K2UO4 in No. 139, potassium vacancy (VK), under the most favorable growth conditions for the defect | r2SCAN with HSE06 band edges | energy of defect formation with the Fermi level at the gap centre: 0.76 eV
LiLa2Rh4P3 in No. 115 | r2SCAN | 400–700 nm absorption cross section per volume of a sphere in water in the small-particle limit: 13 μm²/μm³ | 700–1350 nm absorption cross section per volume of a sphere in water in the small-particle limit: 5.1 μm²/μm³
RbScTe2 in No. 194, fixed RbYTe2 cell | HSE06 | computed min. direct gap: 2.400 eV
AlPSe3 in No. 12 | r2SCAN+rVV10 | NN P–Se separation: 2.31 angstrom | NN Al–Se separation: 2.43 angstrom
Mg2ZnTe3 in Cc | r2SCAN+rVV10 | atomic volume: 31.6 Å³ per atom
CsNa2H3 in No. 71, (010) surface, 9.5 Å slab | HSEsol | computed band gap: 3.88 eV
Ti3WN4 in I-43m | r2SCAN | volumetric mass density: 8.23 g/cc | E_coh: 6.63 eV per atom | density of states at the Fermi level: 0.07 per eV per atom
Ga4GeSb2Te in No. 121, T = 600 K | r2SCAN+rVV10 | cubic-to-harmonic force ratio in percent at classical thermal displacements: 25 | percent 4-phonon contribution to τ⁻¹ of heat-carrying phonons: 20 | percent of lattice heat conduction due to interband phonon tunneling: 2
RbLaBe2F8 in R-3 | r2SCAN shifted to the HSE06 gap | direct absorption onset at α = 1 μm⁻¹: 9.05 eV | computed offset of the absorption onset above the band gap: 0.18 eV | direct absorption onset at α = 10 μm⁻¹: 10.53 eV | absorption coefficient at 589 nm from direct transitions: 0.00 per μm | photovoltaic efficiency limit of a 0.5 μm film from direct optical transitions: 0.0 %
pyrostilpnite (Ag3SbS3) | r2SCAN shifted to the HSE06 gap | refractive index extrapolated to infinite wavelength: 2.83 | optical dielectric constant: 7.99 | refractive index at 589 nm: 3.19 | birefringence in the long-wavelength limit: 0.045 | birefringence at 589 nm: 0.057 | direct absorption onset at α = 1 μm⁻¹: 2.48 eV; vs measured: Ag3SbS3 (pyrargyrite, R3c): refractive index 3.1 (at 589 nm), size of the birefringence 0.2 (single crystal, at 589 nm)
PbEu(OH)2Br2 in No. 8 | r2SCAN shifted to the HSE06 gap | refractive index at 589 nm for light polarized at 15° to a: 1.80 | index of refraction for b-polarized light (589 nm): 1.92 | principal refractive index at 589 nm (axis inclined 13° to c): 1.99
TiTeSe in P2/m | r2SCAN+rVV10 | mean imaginary part of the interband dielectric function from 800 to 2500 nm: 18
GdCu2AlCr8S16 in P-4m2 | r2SCAN | ΔH_f: -1.11 eV per atom
Y3MoO6 in No. 148 | r2SCAN+U | maximum local moment m_max: 1.82 μB | magnetic polarization J: 0.00 T | energy gain of the FM state over the most stable alternative spin configuration: -1 meV per magnetic atom
Zr2Ge in No. 140 | HSE06 (remark: without LO-TO splitting) | highest-frequency Γ mode without LO–TO splitting: 261 cm⁻¹
Au12Zn6Ge in No. 148 | r2SCAN | magnitude of the Ge quadrupole coupling constant: 13.8 MHz | highest NQR transition frequency for Ge: 2.30 MHz